Simulation summary

PET-MAD-S 1.6 (machine-learned potential) run on β-gallium nitride finished: unit cell volume = 90.97 Å³, number of formula units Z = 4
PBEsol run on Hf₂TiO₆ in P3̄m1, #164 finished: unit cell volume (Z = 1) = 91.82 Å³
r²SCAN run on delafossite AuAlO₂ in R3̄m, #166 finished: unit cell volume (hexagonal axes) = 133.5 Å³, number of atoms in the cell = 12
PET-OMATPES (a learned potential that was trained on r2SCAN), at its own relaxed structure and not DFT's run on Pd2ZrIn in Fm-3m finished: cell volume = 285.8 Å³, number of formula units Z = 4
r²SCAN run on CuNbF₆ in Fm3̄m, #225 finished: unit-cell volume (Z = 4) = 537.3 Å³
r²SCAN run on Pd₈SnAs₂ in C2/m, #12 finished: cell volume (Z = 2) = 354.6 Å³, volume per atom = 16.12 Å³
SCAN run on InGaAl₂S₆ in P3̄m1, #164 finished: unit cell volume (10 atoms) = 197.0 Å³, volume per atom = 19.70 Å³
LDA run on Cr3Si in Pm-3n finished: conventional cell volume (Z = 2) = 86.80 Å³